Simulation summary

crystal  symmetry  method  result
BaZnO2 (barium zincate)  R-3m, No. 166  SevenNet-l3i5 (machine-learned potential)  unit cell volume (hexagonal axes, Z = 3) 278.5 Å³
CdSiF6  R-3  HSE03  unit cell volume (hexagonal axes) 322.2 Å³; number of atoms in the cell 24
ThRu4As10P2  Imm2, No. 44  r2SCAN meta-GGA  unit cell volume 605.5 Å³; number of formula units Z 2
NaLi5O6 (sodium lithium oxide)  Cm, No. 8  PBEsol+D3  unit cell volume 222.0 Å³; number of atoms in the cell 24